| Formula | Symmetry | System | Method | Remark | Result | lab value |
|---|---|---|---|---|---|---|
| HfPt6In | P4/mmm | - | r2SCAN | - | energy above hull 0.0 meV/atom; cohesive energy 6.19 eV/atom; states at Fermi level 0.51 per eV per atom; unenhanced Sommerfeld coefficient 9.60 mJ/(mol K²); density 18.84 g/cm³; formation energy with spin-orbit coupling -0.799 eV/atom | - |
| NbVSi4 | P2 | - | r2SCAN+DMFT at 600 K with a fixed double counting | - | magnetic ions' share of the states at the poorer edge of the gap by DMFT, taken as 0 if there is no gap or a wide band sets it 0.00 %; electronic heat capacity coefficient by DMFT 7.02 mJ/(mol K²) | - |
| SrRhSi2 | P21/m | - | r2SCAN | - | energy above hull 18 meV/atom; cohesive energy 4.90 eV/atom; states at Fermi level 0.35 per eV per atom; unenhanced Sommerfeld coefficient 3.28 mJ/(mol K²); density 5.31 g/cm³ | - |
| V2Sb | I4/mmm | - | r2SCAN | - | energy above hull 0.0 meV/atom; cohesive energy 4.24 eV/atom; states at Fermi level 0.38 per eV per atom; unenhanced Sommerfeld coefficient 2.70 mJ/(mol K²); density 6.79 g/cm³; formation energy with spin-orbit coupling -0.276 eV/atom | - |
| La2YIn | P4/mmm | - | r2SCAN | - | energy above hull 26 meV/atom; cohesive energy 3.95 eV/atom; states at Fermi level 0.98 per eV per atom; unenhanced Sommerfeld coefficient 9.28 mJ/(mol K²); density 6.39 g/cm³ | - |
| InNbO4 | P2/c | - | r2SCAN | - | mean linear thermal expansion coefficient at 300 K 4.167 10⁻⁶/K; mean Grüneisen parameter at 300 K 0.874; heat capacity at constant pressure at 300 K 113.94 J/(mol K); entropy at 298.15 K 111.30 J/(mol K) | - |
| Zr3Ti3CoSe2 | P-62m | - | PBEsol+DMFT | - | electronic heat capacity coefficient γ 16.380 mJ/(mol K²) | - |
| HfS2 | R-3m | - | r2SCAN+rVV10 | - | vibrational entropy (50 K) 11.4 J/(mol K); vibrational entropy (100 K) 29.7 J/(mol K); vibrational entropy (200 K) 63.9 J/(mol K); vibrational entropy (298 K) 89.7 J/(mol K); vibrational entropy (600 K) 139.2 J/(mol K); vibrational entropy (1000 K) 176.7 J/(mol K) | - |
| La8NiSn2 | C2/m | - | r2SCAN | - | energy above hull 34 meV/atom; cohesive energy 4.31 eV/atom; states at Fermi level 0.84 per eV per atom; unenhanced Sommerfeld coefficient 21.8 mJ/(mol K²); density 6.81 g/cm³; formation energy with spin-orbit coupling -0.435 eV/atom | - |
| InAsO4 | Pnma | - | r2SCAN | - | vibrational entropy (50 K) 9.6 J/(mol K); vibrational entropy (100 K) 32.4 J/(mol K); vibrational entropy (200 K) 79.2 J/(mol K); vibrational entropy (298 K) 118.8 J/(mol K); vibrational entropy (600 K) 205.2 J/(mol K); vibrational entropy (1000 K) 277.2 J/(mol K) | - |
| ThMn12-type YFe12 | - | - | r2SCAN | - | energy above hull 33 meV/atom; cohesive energy 4.60 eV/atom; states at Fermi level 0.63 per eV per atom; unenhanced Sommerfeld coefficient 19.5 mJ/(mol K²); density 7.35 g/cm³ | - |
| TiRhIn | P4/mmm | - | r2SCAN | - | energy above hull 77 meV/atom; cohesive energy 4.73 eV/atom; states at Fermi level 0.33 per eV per atom; unenhanced Sommerfeld coefficient 2.31 mJ/(mol K²); density 8.67 g/cm³ | - |
| La2Co12P7 | P-6 | - | r2SCAN | - | energy above hull 34 meV/atom; cohesive energy 4.85 eV/atom; states at Fermi level 0.41 per eV per atom; unenhanced Sommerfeld coefficient 20.4 mJ/(mol K²); density 7.60 g/cm³ | - |
| La3Rh2Zn4 | C2/m | - | r2SCAN | - | energy above hull 40 meV/atom; cohesive energy 3.74 eV/atom; states at Fermi level 0.65 per eV per atom; unenhanced Sommerfeld coefficient 13.77 mJ/(mol K²); density 7.37 g/cm³ | - |
| Mg10AuBi4 | I4/m | - | r2SCAN+rVV10 | - | energy above hull 39 meV/atom; cohesive energy 2.42 eV/atom; states at Fermi level 0.30 per eV per atom; unenhanced Sommerfeld coefficient 10.5 mJ/(mol K²); density 5.29 g/cm³; formation energy with spin-orbit coupling -0.261 eV/atom | - |
| CaCdF4 | P4/mmm | - | PBEsol | - | mean linear thermal expansion coefficient at 300 K 17.96 10⁻⁶/K; mean Grüneisen parameter at 300 K 1.897; heat capacity at constant pressure at 300 K 137.16 J/(mol K); entropy at 298.15 K 152.70 J/(mol K) | - |
| Ba2SiS4 | P21/m | - | r2SCAN+rVV10 | - | isochoric heat capacity (50 K) 53.9 J/(mol K); isochoric heat capacity (100 K) 100.1 J/(mol K); isochoric heat capacity (200 K) 140.0 J/(mol K); isochoric heat capacity (298 K) 155.4 J/(mol K); isochoric heat capacity (600 K) 169.4 J/(mol K); isochoric heat capacity (1000 K) 172.9 J/(mol K) | - |
| Si0.78Al0.22O0.67N0.82 glass | - | - | r2SCAN+rVV10 | a learned potential made the glass | vibrational entropy at 300 K 1.37 k_B per atom; zero-point energy 106 meV/atom | - |
| La11Pd4Zn9 | Cmmm | - | r2SCAN | - | energy above hull 18 meV/atom; cohesive energy 3.54 eV/atom; states at Fermi level 0.76 per eV per atom; unenhanced Sommerfeld coefficient 43.0 mJ/(mol K²); density 7.04 g/cm³ | - |
| Mg3Au7 | C2/m | - | r2SCAN | - | energy above hull 13 meV/atom; cohesive energy 3.35 eV/atom; states at Fermi level 0.27 per eV per atom; unenhanced Sommerfeld coefficient 6.3 mJ/(mol K²); density 13.9 g/cm³; formation energy with spin-orbit coupling -0.445 eV/atom | - |
| fcc Th | - | - | PBEsol+SOC | - | London penetration depth 36 nm; coherence length 1000 nm; Sommerfeld coefficient with phonon enhancement 4.3 mJ/(K² mol of formula units); states of both spins at Fermi level 1.23 per eV per atom; plasma energy 6.7 eV; root mean square Fermi speed 0.64 ×10⁶ m/s | Sommerfeld coefficient 4.32 mJ/(mol K²) (α, A1) |
| V4GaGe | P4/mmm | (110) surface, 8.9 Å film | PBEsol+DMFT | - | electronic heat capacity coefficient γ 53.088 mJ/(mol K²) | - |
| TaNi2TeSe | Pnma | - | r2SCAN+rVV10 | - | energy above hull 0.0 meV/atom; cohesive energy 5.18 eV/atom; states at Fermi level 0.52 per eV per atom; unenhanced Sommerfeld coefficient 6.15 mJ/(mol K²); density 9.08 g/cm³; formation energy with spin-orbit coupling -0.502 eV/atom | - |
| La4As3 | I-43d | - | r2SCAN, harmonic, at constant volume | - | harmonic heat capacity at 298 K by r2SCAN 170.1 J/(mol K) | - |